| Crystal | Symmetry | Method | Cell volume per atom [Å³/atom] |
|---|---|---|---|
| tetragonal CaHfPt intermetallic | P4/nmm | r2SCAN | 25.1 |